Simulation summary

## CuGaSi2 in I4/mmm
DFT (r2SCAN) results
magnetic moment per formula unit: 0.00 μB

## AlVO4 in C2/m
DFT (r2SCAN) results
magnetic moment per formula unit: 0.00 μB

## wurtzite InAs in P63mc
r2SCAN+rVV10 results
magnetic moment per formula unit: 0.00 μB

## TiNbVMo in F-43m
DFT (r2SCAN) results
magnetic moment per formula unit: 0.00 μB